Computed values

Cu2NaFr2Cl6 (C2/m, #12) | r²SCAN+rVV10 | site moments (Cu) 0.33 μB